Formula, Space group, Case, Theory, Result, expt.
Ca2InBi3, #15, -, r2SCAN+rVV10, imaginary part of the dielectric constant due to interband transitions at 3 eV 12; imaginary part of the dielectric constant due to interband transitions at 5 eV 5.0, -
Cs2Pd3Se4, #69, -, hybrid DFT (HSE06), computed Eg^dir 2.08 eV, -
YbCd2Sb2, #164, -, r2SCAN+rVV10, L* value 72; redness (a*) -3; b* value -6; C* value in CIELAB color space 6, -
RuAsP, Pmn21, electrons, HSE06 + spin-orbit coupling, "S (300 K, doping 1e+18 cm⁻³) -481 uV/K; S (300 K, doping 1e+19 cm⁻³) -290 uV/K; S (300 K, doping 1e+20 cm⁻³) -130 uV/K; S (300 K, doping 1e+21 cm⁻³) -33 uV/K", -
Mg3MoN4, #31, -, the RPA on two polymorphs, change in the energy above the starting phase on going from DFT to RPA 0.0 meV per atom; RPA energy relative to the starting structure 0.0 meV per atom, -
Sc7P3, P63mc, -, DFT (r2SCAN), average volume per atom 20 Å³/atom, -
AuInS2, #115, -, PET-OMat-S (machine-learned potential), min. optical phonon freq. at Γ (imag. as negative) -33.23 1/cm, -
CaSn2F9, #1, -, DFT (r2SCAN), ΔHf -3.1 eV per atom, -
Sc5Pt2Sb, #140, -, DFT (r2SCAN), Vzz(Sb) 1.78 ×10²¹ V/m²; asymmetry parameter η of the Sb EFG tensor 0.00; size of the Sb NMR quadrupolar coupling CQ 23.4 MHz; position of the highest-frequency peak in the antimony NQR spectrum 7.01 MHz, -
AgCuAl2Te4, #121, "Te_i defect, in the growth environment that most promotes this defect", r2SCAN+rVV10 with HSE06 band edges, defect formation energy E^f for a mid-gap Fermi level 2.23 eV, -
Cu4AuZn3, #51, -, DFT (r2SCAN), density of states at the Fermi level with spin-orbit coupling 0.27 per eV per atom, -
SrCu2O2, #141, +2% biaxial strain parallel to (001), DFT (r2SCAN), computed band gap Eg 2.2 eV, "unstrained SrCu2O2 (tetragonal, I41/amd): band gap = 3.3 eV (direct)"
ZrVO4, #13, -, r2SCAN+DMFT on the frontier bands at 600 K, instantaneous on-site magnetic moment along a single axis from dynamical mean-field theory applied to the frontier bands 1 μB, -
Y3Pd5, #63, -, DFT (r2SCAN), average partial charge on yttrium by Bader partitioning 1.73 e; average partial charge on palladium by Bader partitioning -1.04 e, -
beta-germanium nitride, #176, -, DFT (r2SCAN), dimensionless Fröhlich hole–LO-phonon coupling strength 2.9; electron polaron coupling constant α 0.70, -
Ca3PdGa3, C2/m, -, DFT (r2SCAN), average partial charge on calcium by Bader partitioning 1.35 e; average partial charge on palladium by Bader partitioning -1.19 e; average partial charge on gallium by Bader partitioning -0.95 e, -
Ge2ON2, Cc, -, DFT (r2SCAN), shear modulus of elasticity 66.9 GPa; Young's modulus 166 GPa; Poisson's coefficient ν 0.24; ρ 4.74 g/cm^3; bulk modulus B 101 GPa; universal anisotropy index A^U 0.61, -
AgNiSe2, #194, -, DFT (r2SCAN), Ag 4d projected DOS at the Fermi level (states/eV per Ag atom) 0.057; Ni 3d projected DOS at the Fermi level (states/eV per Ni atom) 0.45; Se 4p projected DOS at the Fermi level (states/eV per Se atom) 0.53, -
SrPdPtAs2, #14, -, r2SCAN+rVV10, ΔHf -0.8 eV per atom, -
C7H6As2, #4, in the C7H6P2 lattice, DSH, computed band gap Eg 3.5 eV, -
HgCd2O3, Imm2, "(110) surface, ending in half a plane of Hg over O", DFT (r2SCAN), surface energy γ 0.9 J/m2, -
AgCuGa2O4, #187, -, DFT (r2SCAN), vibrational free energy F_vib at T = 50 K 63 meV per atom; vibrational free energy F_vib at T = 100 K 61 meV per atom; vibrational free energy F_vib at T = 200 K 50 meV per atom; vibrational free energy F_vib at T = 298 K 32 meV per atom; vibrational free energy F_vib at T = 600 K -60 meV per atom; vibrational free energy F_vib at T = 1000 K -238 meV per atom, -
Mg2ZnO3, P4/nmm, -, vdW-DF2, average volume per atom 10 Å³/atom, -
MgHg2ZnTe4, Pmm2, -1% uniaxial strain along [001], hybrid DFT (HSE06), lattice parameter a 4.565 angstrom; b-axis lattice constant 9.160 angstrom; c-axis lattice parameter 6.346 angstrom; ρ 6.266 g/cm^3; mean nearest-neighbour (NN) spacing 2.736 angstrom; d_min(Te–first shell) 2.663 angstrom, -
WBe2 (111) surface, #227, -, DFT (r2SCAN), surface energy γ 3.3 J/m2, -
GaTaO4 (gallium tantalate), #65, holes in the valence band, r2SCAN + spin-orbit coupling, "S (900 K, doping 1e+18 cm⁻³) 726 uV/K; S (900 K, doping 1e+19 cm⁻³) 528 uV/K; S (900 K, doping 1e+20 cm⁻³) 332 uV/K; S (900 K, doping 1e+21 cm⁻³) 161 uV/K", -
Sr3Pd4Sn2, #12, -, DFT (r2SCAN), bulk modulus 62 GPa, -
CdSnZn2Te4, I-4, -, DFT (r2SCAN), average volume per atom 34 Å³/atom, -
LaAs2P3, #11, "Ge_P defect, 4f (0.38, 0.59, 0.02), growth limit minimizing the defect's ΔHf", r2SCAN with HSE06 band edges, defect formation energy E^f for a mid-gap Fermi level 0.20 eV, -
Sr3Sc2O5Te, #123, -, DFT (r2SCAN), c13 46.03 GPa; c33 111.5 GPa; c44 41.64 GPa; Poisson's ratio (Voigt–Reuss–Hill average) 0.266; longitudinal sound speed in the polycrystalline material 5.636 km s⁻¹; polycrystalline shear wave velocity 3.183 km s⁻¹, -
CdInSbS, #160, -, BEEF-vdW, bulk modulus 38 GPa, -
NaLiTe, #62, at a temperature of 300 K, r2SCAN+rVV10, phonon thermal conductivity in the a direction inside one 100 nm grain 1.6 W/(m K); lattice thermal conductivity κL of an individual 100 nm crystallite along the b axis 1.9 W/(m K); lattice thermal conductivity along the c axis within a single 100 nm grain 1.6 W/(m K), -